First-principles data

formula, symmetry, method, result
Cu2RhTiO6, R-3m, r2SCAN, volume of the conventional unit cell (hexagonal axes) 305.4 Å³; number of atoms in the cell 30
Zn2Cd3Te5, Imm2, LDA, volume of the conventional unit cell 618.1 Å³; number of formula units Z 2
Sn2GeSSe5, P3m1, r2SCAN+rVV10, unit cell volume 221.6 Å³; number of formula units Z 1
VTaCSi, R3m, PBEsol, volume of the conventional unit cell (hexagonal axes) 151.6 Å³; number of formula units Z 3
TiWAl6, P4/mmm, PBEsol, unit cell volume 120.7 Å³; number of formula units Z 1
ZnCdMg6O8, P4/mmm, r2SCAN, cell volume 160.0 Å³; number of formula units Z 1
Ca6CBi2, Fm-3m, r2SCANh, unit-cell volume (36 atoms) 1035 Å³; volume per atom 28.76 Å³
LiBa2AlSi2, Pmm2, r2SCAN, unit cell volume (6 atoms) 170.3 Å³; volume per atom 28.38 Å³
PdTa, P4/nmm, r2SCAN, unit cell volume 65.79 Å³; number of formula units Z 2
VW3CN3, P3m1, HSE06, volume of the conventional unit cell 77.82 Å³; number of formula units Z 1
AlIn2, I4/mcm, rev-vdW-DF2, volume of the unit cell (Z = 4) 292.6 Å³
ordered ZnS0.5Se0.5, P3m1, PBEsol, cell volume V 82.93 Å³; number of atoms in the cell 4
Na3CmF8, I4/mmm, r2SCAN, cell volume V 311.3 Å³; number of atoms in the cell 24; volume per atom 12.97 Å³
LaPb2, I41/amd, r2SCAN, unit-cell volume (Z = 4) 405.7 Å³
MgSrSi, Pnma, r2SCAN, cell volume 304.6 Å³; number of formula units Z 4; volume per atom 25.38 Å³
FeCaO3, P6_3/mmc, r2SCAN+U, conventional cell volume 121.8 Å³; number of atoms in the cell 10
K2PdS2, Immm, PBEsol, cell volume (Z = 2) 235.6 Å³
Al2Ni3Co, P2/m, PBEsol, cell volume 67.37 Å³; number of atoms in the cell 6
Al3BSb4, Amm2, HSE12s, unit cell volume (16 atoms) 419.3 Å³; volume per atom 26.20 Å³
V2O5, Pmna, r2SCAN+rVV10, cell volume 170.4 Å³; number of atoms in the cell 14; volume per atom 12.17 Å³
NiLaIO6, P312, r2SCAN, volume of the unit cell 120.9 Å³; number of formula units Z 1
hexagonal WC, P-6m2, PBE+rVV10L, unit cell volume (Z = 1) 20.92 Å³
In5La3O12, Ia-3d, r2SCAN, cell volume V 2389 Å³; number of formula units Z 8
Pb3Cu2SSe4, R3m, PET-OMat-S (machine-learned potential), unit cell volume (hexagonal axes) 695.6 Å³; number of formula units Z 3
In2YN3, Immm, MACE-MPA-0 (machine-learned potential), unit cell volume 163.6 Å³; number of atoms in the cell 12; volume per atom 13.64 Å³
ZnRhMg, Imma, HSE06, cell volume 189.3 Å³; number of formula units Z 4
MgSiO3, R32, MACE-MPA-0+D3(BJ) (machine-learned potential), volume of the unit cell (hexagonal axes) 262.1 Å³; number of formula units Z 6
CuZnCeO4, I4mm, SevenNet-0 (machine-learned potential), cell volume V (14 atoms) 174.1 Å³; volume per atom 12.44 Å³
InAgAu2Co, P3m1, r2SCAN, unit cell volume (5 atoms) 94.49 Å³; volume per atom 18.90 Å³
ordered Sr1.5Ca0.5RhAgN, Fmmm, HSE06, volume of the unit cell 866.0 Å³; number of atoms in the cell 40
CrW3B4, Imm2, r2SCAN, volume of the conventional unit cell 157.8 Å³; number of atoms in the cell 16
RuWTi2, Fm-3m, HSE06, conventional cell volume (Z = 4) 238.6 Å³